{"compound": "orthorhombic BeO (beryllium oxide)", "space_group": "Pbam", "system": "temperature: 300, bands: hse06, carriers: holes, doping: 19", "method": "r2SCAN's bands fitted to HSE06's (with spin-orbit coupling)", "bandgap of the input band structure (HSE06 with SOC) [eV]": 9.35}
{"compound": "Li2Rh2Se3S", "space_group": "P3m1", "system": "temperature: 300, bands: hse06, carriers: holes, doping: 19", "method": "r2SCAN's bands fitted to HSE06's (with spin-orbit coupling)", "bandgap of the input band structure (HSE06 with SOC) [eV]": 1.44}
{"compound": "monoclinic PtPdSeBr2", "space_group": "Cm", "system": "temperature: 300, bands: hse06, carriers: electrons, doping: 19", "method": "r2SCAN's bands fitted to HSE06's (with spin-orbit coupling)", "bandgap of the input band structure (HSE06 with SOC) [eV]": 1.44}
{"compound": "defect chalcopyrite Ga2ZnTe4", "system": "temperature: 300, bands: hse06, carriers: electrons, doping: 19", "method": "r2SCAN's bands fitted to HSE06's (with spin-orbit coupling)", "bandgap of the input band structure (HSE06 with SOC) [eV]": 1.52}